First-principles data

| Formula | Space group | Functional | Remark | Result |
|---|---|---|---|---|
| RbK2TlI4 | P2/m | SevenNet-l3i5 (machine-learned potential) | - | unit cell volume (8 atoms) 380.4 Å³ |
| NbAu2 | P6/mmm | B3LYP | - | unit cell volume (3 atoms) 53.94 Å³; volume per atom 17.98 Å³ |
| CdSc4C2S | P-6m2 | PBEsol | - | unit cell volume (Z = 1) 132.6 Å³; volume per atom 16.57 Å³ |
| Ta2WRu2 | I4mm | PET-OMat-S (machine-learned potential) | - | unit cell volume 161.5 Å³; number of formula units Z 2 |
| GdMn3V4O12 | Im-3 | r2SCAN | - | unit cell volume 408.4 Å³; number of atoms in the cell 40 |
| CaMgS2 | P4/mmm | PBE | - | unit cell volume (4 atoms) 83.21 Å³ |
| La6P5 | C2/m | r²SCAN+rVV10 | - | unit cell volume 651.2 Å³; number of atoms in the cell 22 |
| Pb6S5Te | C2/m | PET-OMAD-S (machine-learned potential) | - | unit cell volume 648.0 Å³; number of formula units Z 2 |
| WTiC2 | P-6 | HSE06 | - | unit cell volume (Z = 3) 132.7 Å³ |
| Ta3Re2GeSi2 | Cmcm | r2SCAN | - | unit cell volume (32 atoms) 498.9 Å³; volume per atom 15.59 Å³ |
| LaYScGaC | Pmmm | PET-OMat-S (machine-learned potential) | - | unit cell volume 344.4 Å³; number of atoms in the cell 15 |
| AgTe | Pnma | B3LYP | it relaxed far from the starting structure | unit cell volume 1060 Å³; number of atoms in the cell 32 |
| Y2CdSe4 | P-6m2 | MACE-MPA-0+D3(BJ) (machine-learned potential) | - | unit cell volume 226.3 Å³; number of atoms in the cell 7 |
| NdAu3In3 | Pmmn | r2SCAN | - | unit cell volume (14 atoms) 317.2 Å³; volume per atom 22.66 Å³ |
| HfTaNbN3 | P3m1 | r2SCAN | - | unit cell volume (6 atoms) 65.77 Å³; volume per atom 10.96 Å³ |
| ZrRuPtZn | Pmmm | PBEsol | - | unit cell volume (4 atoms) 61.22 Å³; volume per atom 15.30 Å³ |
| NaNiF3 | Pnma | PBE | - | unit cell volume 236.4 Å³; number of atoms in the cell 20; volume per atom 11.82 Å³ |
| GeAsTe | Pnna | HSE06+D3 | - | unit cell volume 646.8 Å³; number of formula units Z 8 |
| Ag2GeSn | P4/mmm | SCAN+rVV10 | - | unit cell volume (4 atoms) 77.22 Å³ |
| ZrNbN2 | P63/mmc | r2SCAN | - | unit cell volume 90.56 Å³; number of atoms in the cell 8 |
| LaPt3 | Pm-3m | PBEsol | - | unit cell volume 72.25 Å³; number of atoms in the cell 4 |
| TaCo2B4 | Immm | SevenNet-0 (machine-learned potential) | - | unit cell volume (Z = 2) 120.8 Å³ |
| AgCu2Al2 | P3m1 | PET-MAD-S 1.6 (machine-learned potential) | - | unit cell volume 75.02 Å³; number of atoms in the cell 5; volume per atom 15.00 Å³ |
| VNi2 | I4/mmm | PBE | - | unit cell volume 69.89 Å³; number of formula units Z 2 |